DFT results

Compound & Symmetry & Case & Theory & Remark & Result \\
\hline
bilayer MgMoTeO$_{6}$ & - & - & r2SCAN+rVV10 & this method failed a lab check: normal stiffness & k$_{n}$ 111.1 GPa/nm \\
oP10-chromium tetraboride & - & - & r2SCAN & - & CIELAB lightness L* 72; color coordinate a* 3; b* value -5; metric chroma C*$_{ab}$ 6 \\
PbCu$_{2}$O$_{3}$ & No. 65 & in the BaCu$_{2}$O$_{3}$ lattice & PBEsol & doubtful: a control may not isolate what it is meant to, or may not be quite as described & lowest optical phonon frequency at Γ (imaginary shown as negative) -187.6 1/cm \\
Ni$_{14}$ZnIn & No. 38 & - & r2SCAN & - & magnetic moment 0.54 μB per atom \\
Pr$_{3}$Si$_{2}$O$_{8}$Cl & No. 15 & - & r2SCAN & - & conduction-band effective mass along b 0.56 mₑ; CB effective mass m$_{e}$* at 8° from the a* direction 1.4 mₑ; m$_{e}$* at 8° from c 2.6 mₑ \\
CrSnSbO$_{6}$ & No. 102 & evaluated at temperature T = 600 K & r2SCAN+U & - & κ$_{L}$ 15 W m-1 K-1; monoisotopic lattice thermal conductivity 15 W m-1 K-1; polycrystalline lattice thermal conductivity (100 nm grain size) 8.9 W m-1 K-1; lattice thermal diffusivity 4.4 mm²/s; volumetric heat capacity at constant volume 3.35 MJ/(m³ K); C$_{v}$-weighted anharmonic phonon linewidth as % of frequency 1.6 \\
Mo$_{2}$NiPt & No. 25 & 3:3 superlattice & HSE06 & - & calculated band gap E$_{g}$ 0.00 eV \\
monoclinic CeLi$_{2}$K$_{2}$Se$_{4}$ & #12 & - & r2SCAN+rVV10 & - & stiffness coefficient c$_{44}$ 10.4 GPa; stiffness coefficient c$_{55}$ 15.2 GPa; stiffness coefficient c$_{66}$ 22.7 GPa; stiffness coefficient c$_{15}$ 0.8 GPa; stiffness coefficient c$_{25}$ -1.1 GPa; stiffness coefficient c$_{35}$ 1.7 GPa \\
NaEuCl$_{4}$ & No. 13 & - & r2SCAN+rVV10 & - & E_above_hull 77 meV/atom; cohesive energy (E$_{coh}$) 3.72 eV/atom; density 3.23 g/cc \\
Ta$_{6}$CoRh$_{5}$ & No. 71 & - & r2SCAN + spin-orbit coupling & - & orbital magnetic moment of cobalt with spins along the b axis 0.064 μ_B; Co orbital moment for magnetization along the a axis 0.074 μ_B \\
dialuminum tritelluride & No. 9 & - & r2SCAN+rVV10 & - & average QTAIM charge of Al 1.97 e; average QTAIM charge of Te -1.31 e \\
amorphous Si–Sr–O–N (34.4 at.% Si, 3.8 at.% Sr, 40.2 at.% O and 21.6 at.% N) & - & - & r2SCAN & a learned potential made the glass & formation energy per atom (ΔE$_{f}$) -2.200 eV/atom \\
Hf$_{3}$O$_{3}$N$_{2}$ & No. 8 & - & r2SCAN & - & highest polar LO phonon frequency 800 1/cm \\
CoVO4 & I41md & gap: G0W0, wavelength: 365, period: 100, width: 30, height: 150 & r2SCAN+U with the gap of G0W0@r2SCAN, with independent particles & - & real part of the film's complex refractive index at 365 nm 2.58; k (film, λ = 365 nm) 1.52 \\
MgTaB$_{4}$ & No. 191 & - & r2SCAN & - & Ta 5d PDOS per atom integrated over occupied states 3.8; centroid of the occupied Ta 5d PDOS (E$_{F}$ = 0) -4.41 eV; B 2p PDOS per atom integrated over occupied states 2.7; centroid of the occupied B 2p PDOS (E$_{F}$ = 0) -5.20 eV \\
delafossite AgInO2 & R-3m & Ag migration by the interstitial mechanism, charge: 1, path: the easiest & HSE06 on a learned potential's paths & - & migration energy barrier 0.02 eV \\